Formula & Symmetry & Case & Theory & Remark & Result \\
\hline
CaSn3 & #99 & - & DFT (r2SCAN) & - & shortest Sn–Sn bond length 3.19 Å; dNN(Ca–Sn) 3.35 Å \\
BaAg2Te2 & #62 & - & r²SCAN+rVV10 & - & density of states effective mass for electrons 0.68 m_e; electron effective density of states (Nc) at 300 K 1.4e+19 cm⁻³; energy separation to the next conduction band 0.00 eV; effective hole mass 0.50 m_e; hole DOS mass mdh 0.73 m_e; hole effective density of states (Nv) at 300 K 1.6e+19 cm⁻³ \\
Nb2Rh9Pd & #123 & - & DFT (r2SCAN) & - & dNN(Nb–Rh) 2.68 Å; shortest Rh–Rh bond length 2.71 Å; dNN(Rh–Pd) 2.73 Å \\
NiPd5In2 & #107 & - & PBEsol+DMFT at 600 K with a fixed double counting & - & percentage of magnetic-ion-derived states at the poorer edge of the DMFT gap Eg, reported as 0 if Eg is zero or set by a wide band 0.00 % \\
Fr4K2ICl5 & #164 & at 6 GPa & HSEsol & - & theoretical energy gap 4.11 eV \\
amorphous As41Ge22S37 & - & - & r²SCAN+rVV10 & a learned potential made the glass; its conductivities tend to be high & k_min(300 K) in the Cahill-Pohl model 0.38 W/mK; Cahill-Pohl lower limit to the thermal conductivity at high T 0.39 W/mK; speed of sound (longitudinal) 2.89 km s⁻¹; transverse sound speed cT 1.63 km s⁻¹ \\
Sc2CuAlO5 & #156 & - & SevenNet-l3i5 (machine-learned potential) & doubtful: it includes the strain energy of another functional's geometry & E_f -2.52 eV/atom \\
Pd6AlSb2 & P-62m & - & DFT (r2SCAN) & - & zz component of the Al electric-field-gradient tensor in its principal axis system -0.34 ×10²¹ V/m²; aluminum electric field gradient (EFG) asymmetry parameter 0.00; magnitude of the Al quadrupole coupling constant 1.20 MHz; highest Al NQR frequency 0.359 MHz; zz component of the Sb electric-field-gradient tensor in its principal axis system 13.7 ×10²¹ V/m²; antimony electric field gradient (EFG) asymmetry parameter 0.00 \\